Computed values

formula, space group, case, functional, remark, result
strontium silver sulfide (SrAg₂S₂), #164, -, DFT-HSE06, -, softest optical mode frequency at q = 0 (negative if unstable) 65.39 1/cm
titanium molybdenum carbide (Ti₂Mo₂C₃), #166, "neutral v_C (next to 3 Mo and 3 Ti), 28-atom supercell, referenced to the pure elements", DFT-r2SCAN, -, formation energy 1.99 eV
intermetallic MnFe₂Pt₂Pd₅, #123, -, MACE-MPA-0 (machine-learned potential), -, Voigt–Reuss–Hill shear modulus 67.87 GPa; Hill Young's modulus EH 181.1 GPa; C11 298.5 GPa; C12 86.36 GPa; C13 157.2 GPa; C33 241.3 GPa
CsTlSeO3, P-3m1, -, DFT-r2SCAN, -, m*_DOS (electrons) 0.54 m_e; Nc at 300 K 1e+19 cm^-3; energy offset of the second conduction band from the first 0.29 eV; effective hole mass 1.4 m_e; DOS effective mass m*_DOS (holes) 2.3 m_e; effective density of states at the valence band edge at 300 K 8.7e+19 cm^-3
intermetallic NbPt₂Cu, #59, -, DFT-r2SCAN, -, shear modulus 86.9 GPa; Young's modulus E 233 GPa; Poisson's ratio 0.34; mass per unit volume 15.3 g/cm^3; bulk modulus (K) 241 GPa; universal anisotropy index A^U 0.48
intermetallic Pd₅ZnAl₂, #139, -, DFT-r2SCAN, -, dNN(Pd–Al) 2.56 angstrom; shortest Pd–Pd distance 2.77 angstrom; dNN(Pd–Zn) 2.77 angstrom
ordered Zr₂.₅Ti₂.₅Ge₃, #38, -, DFT-r2SCAN, -, C44 76.8 GPa; C55 78.8 GPa; C66 77.0 GPa
cesium cobalt scandium selenide (CsCoScSe₃), #63, at T = 300 K, r2SCAN+rVV10, -, frequency at which the normalised accumulated lattice thermal conductivity reaches 50% 51 1/cm; frequency at which the normalised accumulated lattice thermal conductivity reaches 90% 157 1/cm
Sr3CaTi4O12, Pm, -, DFT-HSE06, -, net spin moment 0.00 Bohr magnetons per atom
non-crystalline Hf₀.₅₉La₀.₃₂Sr₀.₀₉O₁.₇₅, -, -, r2SCAN+rVV10, a learned potential made the glass, dens. 7.80 g/cm^3
LuTi3N4, P63/mmc, -, MACE-MPA-0 (machine-learned potential), -, E_form -1.76 eV/atom
intermetallic Y₁₂Fe₆Al, #204, -, DFT-r2SCAN, -, net spin moment 0.47 Bohr magnetons per atom